Calculated properties

Q: What does r2SCAN give for intermetallic Ca6CuIn5 in Cmmm?
A: The N_3d(EF) of Ca in states/(eV·Ca atom) is 0.40, the N_3d(EF) of Cu in states/(eV·Cu atom) is 0.076, the N_5s(EF) of In in states/(eV·In atom) is 0.050 and the N_5p(EF) of In in states/(eV·In atom) is 0.59.

Task: estimate the r2SCAN result for intermetallic YbPdZn in Pnma.
Answer: N_5d(EF) of Yb in states/(eV·Yb atom) 0.50, N_4f(EF) of Yb in states/(eV·Yb atom) 0.89, N_4d(EF) of Pd in states/(eV·Pd atom) 0.13 and N_3d(EF) of Zn in states/(eV·Zn atom) 0.006

Q: What does r2SCAN give for intermetallic TiNb2Mo in P4/mmm?
A: The N_3d(EF) of Ti in states/(eV·Ti atom) is 1.45, the N_4d(EF) of Nb in states/(eV·Nb atom) is 0.99 and the N_4d(EF) of Mo in states/(eV·Mo atom) is 0.73.

Q: What does r2SCAN+rVV10 give for Y2NiTe in R3m?
A: The N_4d(EF) of Y in states/(eV·Y atom) is 0.41, the N_3d(EF) of Ni in states/(eV·Ni atom) is 0.17, the N_5s(EF) of Te in states/(eV·Te atom) is 0.006 and the N_5p(EF) of Te in states/(eV·Te atom) is 0.063.

Task: estimate the r2SCAN result for Ti5RuIr4 in P4/mmm.
Answer: N_3d(EF) of Ti in states/(eV·Ti atom) 1.05, N_4d(EF) of Ru in states/(eV·Ru atom) 0.33 and N_5d(EF) of Ir in states/(eV·Ir atom) 0.67

Q: What does r2SCAN+U give for the copper zinc rhodium oxide CuZnRhO4 in Imma?
A: The N_3d(EF) of Cu in states/(eV·Cu atom) is 0.086, the N_3d(EF) of Zn in states/(eV·Zn atom) is 0.029, the N_4d(EF) of Rh in states/(eV·Rh atom) is 0.96 and the N_2p(EF) of O in states/(eV·O atom) is 0.22.

Task: estimate the r2SCAN result for intermetallic MnRh3Al2 in P4/mmm.
Answer: N_3d(EF) of Mn in states/(eV·Mn atom) 0.16, N_4d(EF) of Rh in states/(eV·Rh atom) 0.31 and N_3p(EF) of Al in states/(eV·Al atom) 0.098

Q: What does r2SCAN give for MnCuAuGa in F-43m?
A: The N_3d(EF) of Mn in states/(eV·Mn atom) is 0.45, the N_3d(EF) of Cu in states/(eV·Cu atom) is 0.094, the N_5d(EF) of Au in states/(eV·Au atom) is 0.087, the N_4s(EF) of Ga in states/(eV·Ga atom) is 0.073 and the N_4p(EF) of Ga in states/(eV·Ga atom) is 0.35.

Q: What does r2SCAN give for intermetallic Mn2Pd5Pt in Pbam?
A: The N_3d(EF) of Mn in states/(eV·Mn atom) is 0.23, the N_4d(EF) of Pd in states/(eV·Pd atom) is 0.82 and the N_5d(EF) of Pt in states/(eV·Pt atom) is 0.97.

Q: What does r2SCAN give for the hafnium platinum nitride Hf3PtN in Cmcm?
A: The N_5d(EF) of Hf in states/(eV·Hf atom) is 0.53, the N_5d(EF) of Pt in states/(eV·Pt atom) is 0.23 and the N_2p(EF) of N in states/(eV·N atom) is 0.055.

Q: What does r2SCAN give for intermetallic ScZnGa5 in P4/mmm?
A: The N_3d(EF) of Sc in states/(eV·Sc atom) is 0.38, the N_3d(EF) of Zn in states/(eV·Zn atom) is 0.016, the N_4s(EF) of Ga in states/(eV·Ga atom) is 0.082 and the N_4p(EF) of Ga in states/(eV·Ga atom) is 0.18.

Task: estimate the r2SCAN result for the lanthanum nickel indium germanide La4Ni2InGe4 in C2/m.
Answer: N_4p(EF) of Ge in states/(eV·Ge atom) 0.24

Task: estimate the r2SCAN result for the neptunium osmium silicide NpOs2Si2 in I4/mmm.
Answer: N_6d(EF) of Np in states/(eV·Np atom) 0.32, N_5f(EF) of Np in states/(eV·Np atom) 0.49, N_5d(EF) of Os in states/(eV·Os atom) 0.52 and N_3p(EF) of Si in states/(eV·Si atom) 0.13

Task: estimate the r2SCAN result for V12Al3C8 in P63/mcm.
Answer: N_3d(EF) of V in states/(eV·V atom) 0.81, N_3p(EF) of Al in states/(eV·Al atom) 0.077 and N_2p(EF) of C in states/(eV·C atom) 0.037

Task: estimate the r2SCAN result for intermetallic TaNbMnRu in P4mm.
Answer: N_5d(EF) of Ta in states/(eV·Ta atom) 0.31, N_4d(EF) of Nb in states/(eV·Nb atom) 0.63, N_3d(EF) of Mn in states/(eV·Mn atom) 0.29 and N_4d(EF) of Ru in states/(eV·Ru atom) 0.42

Q: What does r2SCAN give for intermetallic La4Pd2In5 in P2/m?
A: The N_5d(EF) of La in states/(eV·La atom) is 0.86, the N_4f(EF) of La in states/(eV·La atom) is 0.098, the N_4d(EF) of Pd in states/(eV·Pd atom) is 0.10, the N_5s(EF) of In in states/(eV·In atom) is 0.040 and the N_5p(EF) of In in states/(eV·In atom) is 0.47.

Task: estimate the r2SCAN result for intermetallic ScMn2Co9 in R-3m.
Answer: N_3d(EF) of Sc in states/(eV·Sc atom) 0.66, N_3d(EF) of Mn in states/(eV·Mn atom) 0.24 and N_3d(EF) of Co in states/(eV·Co atom) 0.85

Q: What does r2SCAN give for the yttrium nickel antimonide YNi5Sb3 in Cmcm?
A: The N_4d(EF) of Y in states/(eV·Y atom) is 0.55, the N_3d(EF) of Ni in states/(eV·Ni atom) is 0.60, the N_5s(EF) of Sb in states/(eV·Sb atom) is 0.044 and the N_5p(EF) of Sb in states/(eV·Sb atom) is 0.36.

Q: What does r2SCAN give for intermetallic Hf4ZrMo in C2/m?
A: The N_5d(EF) of Hf in states/(eV·Hf atom) is 0.99, the N_4d(EF) of Zr in states/(eV·Zr atom) is 1.13 and the N_4d(EF) of Mo in states/(eV·Mo atom) is 0.57.

Task: estimate the r2SCAN result for HfNbSi in P4/nmm.
Answer: N_5d(EF) of Hf in states/(eV·Hf atom) 0.52, N_4d(EF) of Nb in states/(eV·Nb atom) 0.52 and N_3p(EF) of Si in states/(eV·Si atom) 0.097

Q: What does r2SCAN give for Mn2Ni in I41/amd?
A: The N_3d(EF) of Mn in states/(eV·Mn atom) is 0.42 and the N_3d(EF) of Ni in states/(eV·Ni atom) is 0.39.

Q: What does r2SCAN give for intermetallic TaMn3Pt12 in P4/mmm?
A: The N_5d(EF) of Ta in states/(eV·Ta atom) is 0.34, the N_3d(EF) of Mn in states/(eV·Mn atom) is 0.19 and the N_5d(EF) of Pt in states/(eV·Pt atom) is 0.68.

Q: What does r2SCAN give for mu-phase Ta7Fe6?
A: The N_5d(EF) of Ta in states/(eV·Ta atom) is 0.67 and the N_3d(EF) of Fe in states/(eV·Fe atom) is 0.57.

Q: What does r2SCAN+rVV10 give for BaPtAs in P213?
A: The N_5d(EF) of Ba in states/(eV·Ba atom) is 0.24, the N_5d(EF) of Pt in states/(eV·Pt atom) is 0.24, the N_4s(EF) of As in states/(eV·As atom) is 0.016 and the N_4p(EF) of As in states/(eV·As atom) is 0.29.

Task: estimate the r2SCAN result for the yttrium iridium gallium silicide Y2Ir3GaSi4 in P-4m2.
Answer: N_4d(EF) of Y in states/(eV·Y atom) 0.58, N_5d(EF) of Ir in states/(eV·Ir atom) 0.45, N_4s(EF) of Ga in states/(eV·Ga atom) 0.045, N_4p(EF) of Ga in states/(eV·Ga atom) 0.24 and N_3p(EF) of Si in states/(eV·Si atom) 0.28

Task: estimate the r2SCAN result for CaPt2Sb2 in P21/m.
Answer: N_3d(EF) of Ca in states/(eV·Ca atom) 0.22, N_5d(EF) of Pt in states/(eV·Pt atom) 0.26, N_5s(EF) of Sb in states/(eV·Sb atom) 0.050 and N_5p(EF) of Sb in states/(eV·Sb atom) 0.37

Q: What does r2SCAN give for Y5Zr4Co4 in I4/m?
A: The N_4d(EF) of Y in states/(eV·Y atom) is 0.50, the N_4d(EF) of Zr in states/(eV·Zr atom) is 0.81 and the N_3d(EF) of Co in states/(eV·Co atom) is 0.31.

Q: What does r2SCAN give for La2YRu in Pnma?
A: The N_5d(EF) of La in states/(eV·La atom) is 0.88, the N_4f(EF) of La in states/(eV·La atom) is 0.091, the N_4d(EF) of Y in states/(eV·Y atom) is 1.01 and the N_4d(EF) of Ru in states/(eV·Ru atom) is 0.42.

Q: What does r2SCAN+U give for Cu2 Mn1 O24 P6 V3 in P1?
A: The N_3d(EF) of Cu in states/(eV·Cu atom) is 2.79, the N_3d(EF) of Mn in states/(eV·Mn atom) is 0.068, the N_3d(EF) of V in states/(eV·V atom) is 0.53, the N_3p(EF) of P in states/(eV·P atom) is 0.015 and the N_2p(EF) of O in states/(eV·O atom) is 0.060.

Task: estimate the r2SCAN result for the niobium molybdenum sulfide Nb3MoS6 in P6_322.
Answer: N_4d(EF) of Nb in states/(eV·Nb atom) 0.082, N_4d(EF) of Mo in states/(eV·Mo atom) 0.50 and N_3p(EF) of S in states/(eV·S atom) 0.021

Task: estimate the r2SCAN+rVV10 result for the calcium indium bismuth arsenide Ca2InBiAs in P2_1/m.
Answer: N_4p(EF) of As in states/(eV·As atom) 0.027

Q: What does r2SCAN give for Ru2GaB in Cmcm?
A: The N_4d(EF) of Ru in states/(eV·Ru atom) is 0.52, the N_4s(EF) of Ga in states/(eV·Ga atom) is 0.008, the N_4p(EF) of Ga in states/(eV·Ga atom) is 0.075 and the N_2p(EF) of B in states/(eV·B atom) is 0.071.